Calculated properties

When NiVF₆ (P-1) is calculated with r2SCAN+U, the m*h (18° off [1−1−1]) is 14 m₀, the hole effective mass mh* at 18° from [100] is 20 m₀ and the m*h (10° off [01−1]) is 36 m₀.